Computed values

Within DFT (r2SCAN), Sc₄Co₃Ga [P4/mmm] is found to have a unscreened plasma energy of free electrons of 4.08 eV, a least unscreened plasma energy over polarisations of 3.94 eV, a lowest plasmon of 13.88 eV, a sunlight absorbed by an opaque piece of 50 %, a daylight through a 10 nm film of 30 % and a width of hyperbolic range of 0.00 eV. MgZr₂Mn [P4/mmm] was studied in DFT (r2SCAN), where its unscreened plasma energy of free electrons equals 4.32 eV, its least unscreened plasma energy over polarisations equals 3.57 eV, its lowest plasmon equals 14.50 eV, its plasmonic quality −ε1/ε2 at 633 nm equals 0.11, its sunlight absorbed by an opaque piece equals 41 % and its daylight through a 10 nm film equals 21 %. PtAu₅Zn₆ [Immm] was studied in DFT (r2SCAN), where its unscreened plasma energy of free electrons equals 8.35 eV, its least unscreened plasma energy over polarisations equals 7.90 eV, its plasmonic quality −ε1/ε2 at 633 nm equals 2.4, its sunlight absorbed by an opaque piece equals 19 %, its daylight through a 10 nm film equals 42 % and its width of hyperbolic range equals 0.00 eV. Within DFT (r2SCAN), Mg₂PtAg [P4/mmm] is found to have a unscreened plasma energy of free electrons of 7.52 eV, a least unscreened plasma energy over polarisations of 7.32 eV, a plasmonic quality −ε1/ε2 at 633 nm of 1.5, a sunlight absorbed by an opaque piece of 21 %, a daylight through a 10 nm film of 36 % and a width of hyperbolic range of 0.00 eV.